Calculated properties

Calculations on Sc₃RuPt₂ [No. 123] with GGA-PBEsol (remark: without LO-TO splitting) yield an ω_max(Γ) of 323 cm^-1.